DFT results

## Zn6Pr2Ge3 in P-62m, neutral vacancy on the germanium sublattice, Ge-rich
r2SCAN results
unrelaxed E_form: 2.39 eV

## HfTiN2 in I41/amd, neutral N vacancy, N-rich
r2SCAN results
unrelaxed E_form: 3.49 eV
ΔM_net: 0.0 Bohr magnetons

## IrSrBa2O6 in C2/m, neutral vacancy on the oxygen sublattice, site 4i at 0.28 0 0.22, O-rich
r2SCAN results
unrelaxed E_form: 3.87 eV

## langasite-type TaAl3Sr3Si2O14, neutral vacancy on the tantalum sublattice, Ta-rich
r2SCAN results
unrelaxed E_form: 19.81 eV
ΔM_net: 3 Bohr magnetons

## cubic NbN, neutral vacancy on the niobium sublattice, Nb-rich
r2SCAN results
unrelaxed E_form: 0.50 eV
ΔM_net: 0.0 Bohr magnetons

## L21 MnRh2Ge, neutral vacancy on the germanium sublattice, Ge-rich
r2SCAN results
unrelaxed E_form: 2.06 eV

## TiHf4N4 in I4/m, neutral vacancy on the titanium sublattice, Ti-rich
r2SCAN results
unrelaxed E_form: 2.77 eV
ΔM_net: -0.5 Bohr magnetons

## Ca3Cu2Al7 in R-3m, neutral Ca vacancy, site 6c at 0 0 0.14, Ca-rich
r2SCAN results
unrelaxed E_form: 2.43 eV
ΔM_net: 0.0 Bohr magnetons